DFT results

Q: What does DFT-r2SCAN give for Y2RhIr (P4/mmm, no. 123)?
A: The plasma frequency is 4.64 eV, the Fermi-surface rms average of vF is 5.83 ×10⁵ m/s, the electrical resistivity times electron MFP is 14.7 ×10⁻¹⁶ Ω m², the smallest intraband plasma frequency is 4.45 eV, the maximum plasma energy ħω_p is 4.74 eV and the ρ0λ along the best axis is 13.7 ×10⁻¹⁶ Ω m².

Q: What does r2SCAN+rVV10 give for GaBi2 (P6/mmm, no. 191)?
A: The plasma frequency is 8.33 eV, the Fermi-surface rms average of vF is 12.8 ×10⁵ m/s, the electrical resistivity times electron MFP is 9.57 ×10⁻¹⁶ Ω m², the smallest intraband plasma frequency is 8.00 eV, the maximum plasma energy ħω_p is 8.94 eV and the ρ0λ along the best axis is 8.35 ×10⁻¹⁶ Ω m².

Q: What does r2SCAN+rVV10 give for La2Y3ScTe6 (C2/m, no. 12)?
A: The plasma frequency is 4.09 eV, the Fermi-surface rms average of vF is 5.38 ×10⁵ m/s, the electrical resistivity times electron MFP is 16.9 ×10⁻¹⁶ Ω m², the smallest intraband plasma frequency is 3.83 eV, the maximum plasma energy ħω_p is 4.24 eV and the ρ0λ along the best axis is 16.1 ×10⁻¹⁶ Ω m².

Task: estimate the DFT-r2SCAN result for Sc3Ag2Ga3 (Cmcm, no. 63).
Answer: plasma frequency 3.10 eV, Fermi-surface rms average of vF 3.52 ×10⁵ m/s, electrical resistivity times electron MFP 19.8 ×10⁻¹⁶ Ω m², smallest intraband plasma frequency 3.02 eV, maximum plasma energy ħω_p 3.14 eV and ρ0λ along the best axis 17.9 ×10⁻¹⁶ Ω m²

Task: estimate the DFT-r2SCAN result for MgPtAuIn (F-43m).
Answer: plasma frequency 8.03 eV, Fermi-surface rms average of vF 12.5 ×10⁵ m/s and electrical resistivity times electron MFP 9.57 ×10⁻¹⁶ Ω m²

Q: What does r2SCAN+rVV10 give for La3Pd3Bi4 (I-43d, no. 220)?
A: The plasma frequency is 1.62 eV, the Fermi-surface rms average of vF is 1.94 ×10⁵ m/s and the electrical resistivity times electron MFP is 40.0 ×10⁻¹⁶ Ω m².

Task: estimate the DFT-r2SCAN result for Mg3Co2P2 (Cmcm, no. 63).
Answer: plasma frequency 4.10 eV, Fermi-surface rms average of vF 5.56 ×10⁵ m/s, electrical resistivity times electron MFP 17.6 ×10⁻¹⁶ Ω m², smallest intraband plasma frequency 1.87 eV, maximum plasma energy ħω_p 6.48 eV and ρ0λ along the best axis 7.58 ×10⁻¹⁶ Ω m²

Task: estimate the DFT-r2SCAN result for CaMgAuGa (Amm2, no. 38).
Answer: plasma frequency 4.25 eV, Fermi-surface rms average of vF 6.51 ×10⁵ m/s, electrical resistivity times electron MFP 18.9 ×10⁻¹⁶ Ω m², smallest intraband plasma frequency 3.74 eV, maximum plasma energy ħω_p 4.51 eV and ρ0λ along the best axis 16.8 ×10⁻¹⁶ Ω m²

Q: What does DFT-r2SCAN give for Sc5Au2 (Ibam, no. 72)?
A: The plasma frequency is 1.12 eV, the Fermi-surface rms average of vF is 1.61 ×10⁵ m/s, the electrical resistivity times electron MFP is 69.4 ×10⁻¹⁶ Ω m², the smallest intraband plasma frequency is 0.87 eV, the maximum plasma energy ħω_p is 1.42 eV and the ρ0λ along the best axis is 46.3 ×10⁻¹⁶ Ω m².

Task: estimate the DFT-r2SCAN result for Ba3Pt8In (R3m, no. 160).
Answer: plasma frequency 3.17 eV, Fermi-surface rms average of vF 5.26 ×10⁵ m/s, electrical resistivity times electron MFP 27.3 ×10⁻¹⁶ Ω m², smallest intraband plasma frequency 3.14 eV, maximum plasma energy ħω_p 3.19 eV and ρ0λ along the best axis 26.4 ×10⁻¹⁶ Ω m²

Task: estimate the DFT-r2SCAN result for Mg8RuCu2 (Immm, no. 71).
Answer: plasma frequency 4.41 eV, Fermi-surface rms average of vF 6.33 ×10⁵ m/s, electrical resistivity times electron MFP 16.8 ×10⁻¹⁶ Ω m², smallest intraband plasma frequency 2.98 eV, maximum plasma energy ħω_p 5.26 eV and ρ0λ along the best axis 11.7 ×10⁻¹⁶ Ω m²

Q: What does DFT-r2SCAN give for Ba7Pd4Pt (Cm)?
A: The plasma frequency is 2.26 eV, the Fermi-surface rms average of vF is 3.80 ×10⁵ m/s, the electrical resistivity times electron MFP is 38.3 ×10⁻¹⁶ Ω m², the smallest intraband plasma frequency is 1.86 eV, the maximum plasma energy ħω_p is 2.59 eV and the ρ0λ along the best axis is 31.6 ×10⁻¹⁶ Ω m².

Task: estimate the DFT-r2SCAN result for MgMn6P4 (P-6m2, no. 187).
Answer: plasma frequency 1.81 eV, Fermi-surface rms average of vF 1.92 ×10⁵ m/s, electrical resistivity times electron MFP 31.9 ×10⁻¹⁶ Ω m², smallest intraband plasma frequency 1.68 eV, maximum plasma energy ħω_p 2.04 eV and ρ0λ along the best axis 26.4 ×10⁻¹⁶ Ω m²

Q: What does DFT-r2SCAN give for Ti5SnSb2 (I4/mcm, no. 140)?
A: The plasma frequency is 2.02 eV, the Fermi-surface rms average of vF is 1.85 ×10⁵ m/s, the electrical resistivity times electron MFP is 24.6 ×10⁻¹⁶ Ω m², the smallest intraband plasma frequency is 1.66 eV, the maximum plasma energy ħω_p is 2.58 eV and the ρ0λ along the best axis is 16.8 ×10⁻¹⁶ Ω m².

Task: estimate the DFT-r2SCAN result for RhPtCuGa (F-43m, no. 216).
Answer: plasma frequency 5.36 eV, Fermi-surface rms average of vF 6.48 ×10⁵ m/s and electrical resistivity times electron MFP 13.6 ×10⁻¹⁶ Ω m²

Task: estimate the DFT-r2SCAN result for Ag5Se2F (Cm, no. 8).
Answer: plasma frequency 1.30 eV, Fermi-surface rms average of vF 2.60 ×10⁵ m/s, electrical resistivity times electron MFP 86.0 ×10⁻¹⁶ Ω m², smallest intraband plasma frequency 0.95 eV, maximum plasma energy ħω_p 1.62 eV and ρ0λ along the best axis 50.0 ×10⁻¹⁶ Ω m²